Calculated properties

At the PBEsol on HSE06 bands+SOC level, electrons in PtS (P42/mmc) (remark: Along at least one direction, the mobility isn't converged) shows a 300 K effective density of states of the band of 2.5 ×10¹⁹ per cm³, a modelled thermopower at 300 K for a carrier density of 1 × 10¹⁸ cm⁻³ of -440 μV/K, a PF_max (model, 300 K) of 43 μW/(cm K²), an electronic dielectric constant of 11.6, a low-frequency dielectric constant ε(0) of 12.6 and a maximum phonon energy of 57 meV.